Computed values

MnTeO2 (space group R-3m)
functional: r2SCAN+U
imaginary part of the dielectric constant due to interband transitions at 3 eV: 2.8
imaginary part of the dielectric constant due to interband transitions at 5 eV: 5.0

Cu6Mg6Ca (space group Immm, #71)
functional: r²SCAN
imaginary part of the dielectric constant due to interband transitions at 0.5 eV: 121
imaginary part of the dielectric constant due to interband transitions at 0.75 eV: 51
imaginary part of the dielectric constant due to interband transitions at 1 eV: 38
imaginary part of the dielectric constant due to interband transitions at 1.25 eV: 24
imaginary part of the dielectric constant due to interband transitions at 1.5 eV: 13
imaginary part of the dielectric constant due to interband transitions at 2 eV: 5.9

Al3PtZr3Si2 (space group P-62m, #189)
functional: r²SCAN
imaginary part of the dielectric constant due to interband transitions at 0.5 eV: 42
imaginary part of the dielectric constant due to interband transitions at 0.75 eV: 36
imaginary part of the dielectric constant due to interband transitions at 1 eV: 32
imaginary part of the dielectric constant due to interband transitions at 1.25 eV: 26
imaginary part of the dielectric constant due to interband transitions at 1.5 eV: 24
imaginary part of the dielectric constant due to interband transitions at 2 eV: 25

Pt10LaBa (space group Pmmm, #47)
functional: r²SCAN
imaginary part of the dielectric constant due to interband transitions at 0.5 eV: 73
imaginary part of the dielectric constant due to interband transitions at 0.75 eV: 46
imaginary part of the dielectric constant due to interband transitions at 1 eV: 42
imaginary part of the dielectric constant due to interband transitions at 1.25 eV: 38
imaginary part of the dielectric constant due to interband transitions at 1.5 eV: 30
imaginary part of the dielectric constant due to interband transitions at 2 eV: 25

GaMnCrC (space group P63mc, #186)
functional: r²SCAN
imaginary part of the dielectric constant due to interband transitions at 3 eV: 15
imaginary part of the dielectric constant due to interband transitions at 5 eV: 15

YPtSn (space group Pnma)
functional: r²SCAN
imaginary part of the dielectric constant due to interband transitions at 3 eV: 11
imaginary part of the dielectric constant due to interband transitions at 5 eV: 9.1

ZnMg4Y (space group Pmma, #51)
functional: r²SCAN
imaginary part of the dielectric constant due to interband transitions at 0.5 eV: 46
imaginary part of the dielectric constant due to interband transitions at 0.75 eV: 48
imaginary part of the dielectric constant due to interband transitions at 1 eV: 54
imaginary part of the dielectric constant due to interband transitions at 1.25 eV: 54
imaginary part of the dielectric constant due to interband transitions at 1.5 eV: 39
imaginary part of the dielectric constant due to interband transitions at 2 eV: 22

Zn4YBa (space group P6/mmm, #191)
functional: r²SCAN
imaginary part of the dielectric constant due to interband transitions at 3 eV: 9.9
imaginary part of the dielectric constant due to interband transitions at 5 eV: 4.9

Ba3Ga2Sn4 (space group C2/m)
functional: r²SCAN
imaginary part of the dielectric constant due to interband transitions at 3 eV: 14
imaginary part of the dielectric constant due to interband transitions at 5 eV: 7.3

Ga2AuSc (space group Cmcm, #63)
functional: r²SCAN
imaginary part of the dielectric constant due to interband transitions at 3 eV: 18
imaginary part of the dielectric constant due to interband transitions at 5 eV: 7.7

Zn3Ir2Sc3 (space group P-62m, #189)
functional: r²SCAN
imaginary part of the dielectric constant due to interband transitions at 0.5 eV: 67
imaginary part of the dielectric constant due to interband transitions at 0.75 eV: 55
imaginary part of the dielectric constant due to interband transitions at 1 eV: 55
imaginary part of the dielectric constant due to interband transitions at 1.25 eV: 44
imaginary part of the dielectric constant due to interband transitions at 1.5 eV: 25
imaginary part of the dielectric constant due to interband transitions at 2 eV: 15

Be12Pd (space group I4/mmm, #139)
functional: r²SCAN
imaginary part of the dielectric constant due to interband transitions at 3 eV: 23
imaginary part of the dielectric constant due to interband transitions at 5 eV: 8.7

Ta6SnSb (space group Pm-3)
functional: r²SCAN
imaginary part of the dielectric constant due to interband transitions at 0.5 eV: 61
imaginary part of the dielectric constant due to interband transitions at 0.75 eV: 41
imaginary part of the dielectric constant due to interband transitions at 1 eV: 32
imaginary part of the dielectric constant due to interband transitions at 1.25 eV: 27
imaginary part of the dielectric constant due to interband transitions at 1.5 eV: 29
imaginary part of the dielectric constant due to interband transitions at 2 eV: 25

BaPd4BiAs2 (space group P4/mmm)
functional: r²SCAN
imaginary part of the dielectric constant due to interband transitions at 3 eV: 7.3
imaginary part of the dielectric constant due to interband transitions at 5 eV: 7.2

ScPdAl4 (space group Cmcm)
functional: r²SCAN
imaginary part of the dielectric constant due to interband transitions at 0.5 eV: 53
imaginary part of the dielectric constant due to interband transitions at 0.75 eV: 40
imaginary part of the dielectric constant due to interband transitions at 1 eV: 36
imaginary part of the dielectric constant due to interband transitions at 1.25 eV: 34
imaginary part of the dielectric constant due to interband transitions at 1.5 eV: 36
imaginary part of the dielectric constant due to interband transitions at 2 eV: 29

Ru5MgSc6 (space group Immm, #71)
functional: r²SCAN
imaginary part of the dielectric constant due to interband transitions at 0.5 eV: 71
imaginary part of the dielectric constant due to interband transitions at 0.75 eV: 44
imaginary part of the dielectric constant due to interband transitions at 1 eV: 37
imaginary part of the dielectric constant due to interband transitions at 1.25 eV: 23
imaginary part of the dielectric constant due to interband transitions at 1.5 eV: 16
imaginary part of the dielectric constant due to interband transitions at 2 eV: 15

InZn2Mg3 (space group Cmmm, #65)
functional: r²SCAN
imaginary part of the dielectric constant due to interband transitions at 3 eV: 7.7
imaginary part of the dielectric constant due to interband transitions at 5 eV: 1.1

Li12Mg3Si4 (space group I-43d)
functional: r²SCAN
imaginary part of the dielectric constant due to interband transitions at 0.5 eV: 13
imaginary part of the dielectric constant due to interband transitions at 0.75 eV: 26
imaginary part of the dielectric constant due to interband transitions at 1 eV: 31
imaginary part of the dielectric constant due to interband transitions at 1.25 eV: 11
imaginary part of the dielectric constant due to interband transitions at 1.5 eV: 9.9
imaginary part of the dielectric constant due to interband transitions at 2 eV: 25

Cu2PdLa8 (space group C2/m, #12)
functional: r²SCAN
imaginary part of the dielectric constant due to interband transitions at 0.5 eV: 92
imaginary part of the dielectric constant due to interband transitions at 0.75 eV: 63
imaginary part of the dielectric constant due to interband transitions at 1 eV: 49
imaginary part of the dielectric constant due to interband transitions at 1.25 eV: 39
imaginary part of the dielectric constant due to interband transitions at 1.5 eV: 35
imaginary part of the dielectric constant due to interband transitions at 2 eV: 22

CaLaRh (space group R-3m)
functional: r2SCAN+rVV10
imaginary part of the dielectric constant due to interband transitions at 0.5 eV: 60
imaginary part of the dielectric constant due to interband transitions at 0.75 eV: 37
imaginary part of the dielectric constant due to interband transitions at 1 eV: 28
imaginary part of the dielectric constant due to interband transitions at 1.25 eV: 22
imaginary part of the dielectric constant due to interband transitions at 1.5 eV: 17
imaginary part of the dielectric constant due to interband transitions at 2 eV: 13

Pd6AuZn (space group P4/mmm)
functional: r²SCAN
imaginary part of the dielectric constant due to interband transitions at 0.5 eV: 83
imaginary part of the dielectric constant due to interband transitions at 0.75 eV: 43
imaginary part of the dielectric constant due to interband transitions at 1 eV: 32
imaginary part of the dielectric constant due to interband transitions at 1.25 eV: 28
imaginary part of the dielectric constant due to interband transitions at 1.5 eV: 22
imaginary part of the dielectric constant due to interband transitions at 2 eV: 17

SnCu2Te3 (space group Imm2, #44)
functional: r2SCAN+rVV10
imaginary part of the dielectric constant due to interband transitions at 3 eV: 10
imaginary part of the dielectric constant due to interband transitions at 5 eV: 7.9

Ru4Sc11 (space group Fm-3m, #225)
functional: r²SCAN
imaginary part of the dielectric constant due to interband transitions at 3 eV: 18
imaginary part of the dielectric constant due to interband transitions at 5 eV: 8.1

Zn4Pd2Ba3 (space group C2/m, #12)
functional: r²SCAN
imaginary part of the dielectric constant due to interband transitions at 0.5 eV: 73
imaginary part of the dielectric constant due to interband transitions at 0.75 eV: 45
imaginary part of the dielectric constant due to interband transitions at 1 eV: 33
imaginary part of the dielectric constant due to interband transitions at 1.25 eV: 22
imaginary part of the dielectric constant due to interband transitions at 1.5 eV: 19
imaginary part of the dielectric constant due to interband transitions at 2 eV: 12